First-principles data

La$_{3}$GeTe$_{2}$ in C2/c by r²SCAN+rVV10 => g(E$_{F}$) 0.36 per eV per atom
In$_{2}$Pt$_{2}$Sr in I4/mmm by r2SCAN => g(E$_{F}$) 0.50 per eV per atom